Simulation summary

Hg₄TeSe₃ [Pmm2] by r2SCAN+rVV10 → total magnetic moment 0.00 μB/formula unit
SiO(SeO3) [Pna21] by r2SCAN+rVV10 → total magnetic moment 0.00 μB per formula unit
YIr₃ [R-3m] by r²SCAN → magnetic moment 0.00 μB/formula unit
NaNi₂ScO₆ [P2₁/m] by GGA-PBE → total spin moment 0.00 μB per formula unit
BaCaMn4As4 [Pm] by r²SCAN (remark: not the ground state) → magnetic moment per formula unit 17.08 μB
LiBe₂B [Fm-3m] by GGA-PBE → magnetic moment 0.00 μB/formula unit
MgZr16As15 [Im-3m] by r²SCAN → total magnetic moment per formula unit 0.00 μB
LiCrSe₂ [R-3m] by HSE03 (remark: other calculations of this phase find no net moment) → magnetic moment 3.0 μB per formula unit
spinel CdCr2O4 [Fd-3m] by r2SCAN0 → net magnetic moment 6.00 μB per formula unit
OsCo [Pm-3m] by PW91 (remark: another spin order may be lower) → total spin moment per formula unit 1.43 μB
AgBi2AuS4 [C2/c] by r2SCAN+rVV10 → magnetic moment per formula unit 0.00 μB
GdYCu₂Te₄ [Cccm] by r²SCAN → net magnetic moment 0.00 μB/formula unit
Mg₅Ni₆Sn [Cmmm] by r²SCAN → magnetic moment 1.54 μB per formula unit
TiOF [I41md] by r²SCAN → magnetic moment 1.00 μB/formula unit
Ca₂Fe₂N₃ [C2/m] by r²SCAN → magnetic moment per formula unit 0.00 μB
Cs3Rb12Ga(BF4)Br9Cl6 [R3m] by r2SCAN+rVV10 → magnetic moment 0.00 μB per formula unit